First-principles data

Ni3AuN (space group Pm-3m) by r2SCAN → net magnetic moment 0.87 μB/formula unit
cubic Cs2LiMn(CN)6 (space group Fm-3m, cubic) by r2SCAN → total magnetization per formula unit 0.00 μB
orthorhombic CaTaNbO4 (calcium tantalum niobium oxide) (space group Pmc21, orthorhombic) by r2SCAN → magnetic moment 0.00 μB/formula unit
triclinic Sr2Ru2O9 (strontium ruthenium oxide) (space group P-1, triclinic) by r2SCAN (remark: the magnetic order is undecided) → total magnetic moment 0.50 μB per formula unit
η-carbide-type Ti3Cu3O by r2SCAN → magnetic moment 1.38 μB/formula unit
Lu4Al2C5 (space group P-1) by r2SCAN → total magnetic moment 0.00 μB/formula unit
monoclinic Bi2SbSe5 (space group P2/m, monoclinic) by r2SCAN+rVV10 → net moment per formula unit 0.00 μB
tetragonal LaIrAl2As (lanthanum iridium aluminum arsenide) (space group I4mm, tetragonal) by PBE → total magnetic moment per formula unit 0.00 μB
tetragonal Ti-V compound TiV3 (space group P4/nmm, tetragonal) by PBEsol → net magnetic moment 0.00 μB/formula unit
orthorhombic B2O3 (space group Cmcm, orthorhombic) by r2SCAN → magnetic moment 0.00 μB/formula unit
tetragonal Ti-Zr-Co-Rh compound Ti4Zr2CoRh5 (space group I4/mmm, tetragonal) by HSE12 (remark: another spin order may be lower) → magnetic moment per formula unit 0.95 μB
trigonal GdAlBr (gadolinium aluminum bromide) (space group P-3m1, trigonal) by r2SCAN+rVV10 → magnetic moment 0.00 μB/formula unit